First-principles data

crystal & space group & method & undoped conductivity over relaxation time (best conducting, 300 K) [×10¹⁸ per Ω m s] & undoped conductivity over relaxation time (best conducting, 600 K) [×10¹⁸ per Ω m s] & undoped conductivity over relaxation time (best conducting, 900 K) [×10¹⁸ per Ω m s] & undoped conductivity over relaxation time (second, 300 K) [×10¹⁸ per Ω m s] & undoped conductivity over relaxation time (second, 600 K) [×10¹⁸ per Ω m s] & undoped conductivity over relaxation time (second, 900 K) [×10¹⁸ per Ω m s] \\
\hline
Hg2Ge2AsP3 & C2 & HSE06+SOC & 6.8e-05 & 0.023 & 0.21 & 4.3e-05 & 0.017 & 0.17 \\